the yttrium chromium fluoride YCrF6 (R-3) (-4.5% biaxial strain in the (0001) plane) was studied in DFT-PBEsol, where its net magnetic moment equals 0.38 μB per atom.
Within DFT-r2SCAN, the titanium rhodium nitride Ti3RhN (Cmcm) is found to have a bulk modulus of 201 GPa.